Computed values

| crystal | symmetry | case | method | remark | result | experimental value |
|---|---|---|---|---|---|---|
| KC | I41/acd | P(C) defect, 1 in 16 | PBEsol | - | substitutional energy 0.51 eV | - |
| Cd5HgTe6 | P3m1 | - | r2SCAN | - | theoretical smallest valence-to-conduction band gap at the same k-point 0.693 eV | - |
| YTaRu4SnGe | P4/mmm | - | r2SCAN | - | net magnetic moment μ 0.00 μB/atom | - |
| rhombohedral LaNiO3 | - | (0001) surface, terminated by half a layer of Ni over LaO3 | r2SCAN | - | direction-averaged surface stress (tensile positive) 0.5 N/m | - |
| Mo3Al8 | C2/m | - | r2SCAN + SOC | The undoped crystal's own electrons and holes change the coefficient by 10 μV/K or more up to 10²⁰ per cm³ at 300 K, up to 10²¹ at 600 K and up to 10²¹ at 900 K, and the second set's often at heavier doping and lower temperature too. Those values, of which some even have their sign reversed, hang on the overlap, and on giving electrons and holes the same relaxation time. HSE06 gives these bands a gap of 0.18 eV | intrinsic Seebeck coefficient at 300 K -23 μV/K; intrinsic Seebeck coefficient at 600 K -44 μV/K; intrinsic Seebeck coefficient at 900 K -58 μV/K | - |
| amorphous Y86La8Al6 oxide | - | - | r2SCAN+rVV10 | a learned potential made the glass | optical dielectric constant 3.93; static dielectric constant ε_0 18.8 | - |
| ErVO4 | I41/a | at 600 K | r2SCAN | - | upper cut-off frequency enclosing 50% of the integrated spectral thermal conductivity κ(ω) for 100 nm grains 80 cm⁻¹; upper cut-off frequency enclosing 90% of the integrated spectral thermal conductivity κ(ω) for 100 nm grains 360 cm⁻¹ | - |
| Ni6InSn | P-6m2 | - | r2SCAN | - | ρ_ph(300 K) in the ab plane 23.91 μΩ-cm; phonon resistivity ρ_ph parallel to c at T = 300 K 13.45 μΩ-cm; λ 0.147; mean free path l_e of conduction electrons at 300 K 13.46 nm | - |
| Mg4Rh5In | P4/mmm | - | r2SCAN | - | number of electrons in occupied 4d states per Rh atom 8.8; E_F-referenced center of mass of the occupied Rh 4d partial DOS -1.80 eV; number of electrons in occupied 5s states per In atom 1.0; E_F-referenced center of mass of the occupied In 5s partial DOS -6.39 eV; number of electrons in occupied 5p states per In atom 2.1; E_F-referenced center of mass of the occupied In 5p partial DOS -3.63 eV | - |
| Ta5Al3C | P63/mcm | - | PBEsol + SOC | - | energy below which phonons contribute half of the electrical resistivity at 77 K 13 meV | - |
| Sn3Se4 | R-3m | (01-111) surface, terminated by Se over Sn | r2SCAN+rVV10 | - | direction-averaged surface stress (tensile positive) 0.5 N/m | - |
| film of Mo(110) on Li-terminated γ-LiAlO2-type LiAlO2(101) | - | - | r2SCAN+rVV10 | this method failed a lab check: a work of adhesion's change between two substrates | interface separation energy 1.10 J m⁻²; min(W_sep, 2γ_metal) 1.10 J m⁻²; wetting angle θ 132 degrees | - |
| Y2HfRh3 | P-3m1 | - | r2SCAN | - | interband contribution to ε_2 at 3 eV 8.9; interband contribution to ε_2 at 5 eV 9.7 | - |
| GaAl2As3 | Cc | Si(Ga) defect, in the growth that favours it most | r2SCAN with HSE06 band edges | further charges may be stable | E_form at the VBM (q = +1) -0.58 eV; E_form at the VBM (q = -1) 3.42 eV | - |
| amorphous hafnium lutetium silicon oxynitride (Lu/(Hf+Lu+Si) = 0.39, Si/(Hf+Lu+Si) = 0.11, N/(N+O) = 0.13) | - | - | r2SCAN+rVV10 | a learned potential made the glass | optical dielectric constant 4.33; static dielectric constant ε_0 18.0 | - |
| Hf3Mn2Zn | P4/mmm | - | r2SCAN | - | bare intraband plasma frequency ħω_p 4.12 eV; minimum principal-axis bare plasma energy ħω_p,min 2.33 eV; lowest plasmon excitation energy 16.17 eV; α_s (opaque sample) 45 %; T_vis of a 10 nm film 33 %; energy width ΔE of the hyperbolic window 0.00 eV | - |
| NiAgPd2In2 | P3m1 | +1% biaxial strain in the (11-20) plane | r2SCAN | - | lattice strain perpendicular to the (11-20) planes -0.936 % | - |
| Ti3AuIn2 | P4/mmm | - | r2SCAN | - | volumetric mass density 8.51 g cm⁻³ | - |
| HfTaGe | I4/mmm | - | PBEsol | - | compression modulus 169 GPa | - |
| D022-TiGa3 | - | - | r2SCAN | - | avg. Bader charge (Ti) 1.19 e; avg. Bader charge (Ga) -0.40 e | - |
| KTl2BrF2 | P21/m | - | r2SCAN+rVV10 | - | electron DOS effective mass 1.9 m0; effective DOS N_c (T = 300 K) 6.5e+19 cm^-3; CB1–CB2 separation 0.39 eV; hole effective mass m_h* 1.0 m0; hole density-of-states effective mass 1.1 m0; N_v at 300 K 2.9e+19 cm^-3 | - |
| Cs2SrFeBr6 | C2/m | - | HSE06 | - | theoretical lowest direct bandgap 3.85 eV | - |
| CuGaSi2O6 | R32 | - | HSE06 | - | volume 8.3 Å³ per atom | - |
| MgPd6Si4 | P-6m2 | - | r2SCAN | - | R(450 nm) 51 %; R(550 nm) 47 %; R(633 nm) 50 %; R(650 nm) 52 % | - |
| CuGeSiO5 | Pnnm | - | r2SCAN+U+rVV10 | - | net magnetic moment μ 0.00 μB/atom | - |
| La4AuGaO | Cmcm | - | r2SCAN | - | interband contribution to ε_2 at 0.5 eV 46; interband contribution to ε_2 at 0.75 eV 41; interband contribution to ε_2 at 1 eV 36; interband contribution to ε_2 at 1.25 eV 34; interband contribution to ε_2 at 1.5 eV 24; interband contribution to ε_2 at 2 eV 17 | - |
| cubic BaCl2 | Fm-3m | electrons | HSE06 + SOC | - | maximum PF/τ at 300 K 14 ×10¹⁰ W/(m K² s); maximum PF/τ at 600 K 36 ×10¹⁰ W/(m K² s); maximum PF/τ at 900 K 55 ×10¹⁰ W/(m K² s) | - |
| CsCrTiF6 | C2 | - | r2SCAN+U | - | magnetic polarization J 0.39 T | - |
| K2FeGe3Se8 | P21 | - | vdW-DF3-opt2 | - | theoretical band-gap energy 0.00 eV | band gap 1.95 eV (monoclinic) |
| Mn3Ir2Sb3 | Imm2 | - | r2SCAN | - | volumetric mass density 9.33 g cm⁻³; formation energy with respect to competing phases 94 meV/atom; cohesive energy (E_coh) 4.24 eV atom⁻¹; D(E_F) 0.49 per eV per atom | - |
| ZnAlAsS | R3m | +1% biaxial strain in the (10-10) plane | PBEsol | - | frequency of the lowest Γ-point optical mode (negative values denote imaginary frequencies) 69.81 cm⁻¹ | - |
| amorphous Si0.56B0.33Ti0.11O1.835 | - | - | r2SCAN with HSE06's shift | a learned potential made the glass | theoretical Tauc optical gap 5.360 eV; index of refraction (n) for 633 nm light 1.527 | - |